Ti3CrMn4 (P4/mmm); r2SCAN meta-GGA; ρ × λ (worst axis) 16.8 ×10⁻¹⁶ Ω m²; charge-current spin polarization P$_{j}$ -15 %
hexagonal Ti$_{15}$Si$_{9}$C (P6$_{3}$mc, no. 186); DFT (PBEsol); Δ$_{SC}$ 0.027 meV; λ$_{L}$ 110 nm; ξ 1200 nm; electronic specific heat coefficient γ including electron-phonon enhancement 50 mJ/(K² mol of formula units); density of states at the Fermi level for both spins 0.62 per eV per atom; plasma frequency 2.1 eV
monoclinic C$_{22}$H$_{34}$Cu$_{2}$I$_{2}$O$_{4}$S$_{4}$ (C2/m, no. 12), hydrogen-site vacancy (VH); DD-RSH-CAM; (+1/0) thermodynamic transition level above the valence band edge 1.24 eV; (+1/0) thermodynamic transition level below the conduction band edge 4.22 eV; (0/-1) thermodynamic transition level above the valence band edge 4.73 eV; (0/-1) thermodynamic transition level below the conduction band edge 0.72 eV
GaSe/Mo$_{0.5}$W$_{0.5}$Se$_{2}$ vdW heterojunction; HSE06 with r2SCAN's spin-orbit shift; calculated E$_{g}$(bottom layer) 1.759 eV; calculated E$_{g}$(top layer) 2.983 eV
tetragonal Pt$_{9}$In$_{2}$Sb (P4/mmm, no. 123), 121Sb nuclear gamma resonance (NGR) spectrum; r2SCAN meta-GGA; Sb isomer shift δ (vs. InSb) 0.40 mm/s; nuclear quadrupole coupling constant of antimony -0.22 mm/s; EFG tensor eigenvalue V$_{zz}$ for Sb 0.50 ×10²¹ V/m²; EFG asymmetry (Sb) 0.00
Y2Mo4O15 (P21/c), F on O's site, site 4e at 0.28 0.65 0.08; r2SCAN with HSE06 band edges; ZPL energy for hole capture by the 0 charge state 3.93 eV; average phonon energy for hole capture in charge state 0 79 meV; photoluminescence peak energy for radiative recombination of a valence-band hole with the defect in charge state 0 2.75 eV
hexagonal MgNi$_{3}$B$_{2}$ (P6$_{4}$22, no. 181), Cu as a dilute alloying solute; r2SCAN meta-GGA (remark: it replaces Ni; with a chemical potential of -0.6 eV for the replaced atom); impurity solution energy relative to its pure element 0.04 eV
monoclinic Cs$_{2}$AcLaSe$_{4}$ (P2/m, no. 10); DFT (PBEsol); static ε$_{r}$ 12.7
Cu2MnGe (P4/mmm); r2SCAN meta-GGA; ε′(633 nm) -3.8; absorptive part ε$_{2}$ of the complex permittivity for 633 nm light 23
tetragonal MoNi$_{2}$Zn(110) surface (P4/mmm, no. 123), 5.6 Å film; DFT-LDA; calculated E$_{g}$ 0.00 eV
triclinic CdAlBr$_{4}$ (P$\bar{1}$, no. 2); HSE06 hybrid DFT; calculated monolayer band gap 3.71 eV
trigonal Rb$_{2}$ZrF$_{6}$(10$\bar{1}$0) surface (P$\bar{3}$m1, no. 164), outermost layer RbF, subsurface 2 F; r2SCAN meta-GGA; outward relaxation of surface F atoms relative to the slab center -0.02 angstrom; outward relaxation of surface Rb atoms relative to the slab center -0.24 angstrom
monoclinic Sr$_{2}$SnSbP (P2$_{1}$/m, no. 11); r2SCAN + spin-orbit coupling (remark: The undoped crystal's own electrons and holes change the coefficient by 10 μV/K or more up to 10¹⁸ per cm³ at 600 K and up to 10¹⁹ at 900 K, and the second set's often at heavier doping and lower temperature too. Those values, of which some even have their sign reversed, hang on the gap, and on giving electrons and holes the same relaxation time. r2SCAN usually makes a gap too narrow. HSE06 gives these bands a gap of 0.83 eV); undoped Seebeck coefficient along the best-conducting direction at 600 K -472 uV/K; undoped Seebeck coefficient along the best-conducting direction at 900 K -337 uV/K; undoped Seebeck coefficient along the second-best conducting direction at 600 K -378 uV/K; undoped Seebeck coefficient along the second-best conducting direction at 900 K -250 uV/K; undoped Seebeck coefficient along the third-best conducting direction at 600 K -221 uV/K; undoped Seebeck coefficient along the third-best conducting direction at 900 K -175 uV/K
Pb5As3O9Cl (P63/m), O 1s core level, reference: IrO2, in space group 136; r2SCAN meta-GGA; BE relative to the VBM 528.53 eV; BE shift -1.47 eV; initial-state contribution to the core-level shift -2.56 eV; core-hole screening contribution to the binding energy shift 1.09 eV
tetragonal K$_{2}$CdSnO$_{4}$ (I$\bar{4}$, no. 82); DFT (PBEsol); static ε$_{r}$ 11.1
tetragonal CsRbFeH$_{4}$ (I$\bar{4}$m2, no. 119); r2SCAN+rVV10; density of states within about 0.4 eV of the Fermi energy 0.628 states/eV per atom; spin polarisation near the Fermi level -90.82 %; largest local spin magnetic moment μ$_{spin}$ 2.189 Bohr magnetons